Computed values

According to PET-OMAD-S (machine-learned potential), Hf2YN3 [I4/mmm, No. 139] has a conventional cell volume (12 atoms) of 146.1 Å³.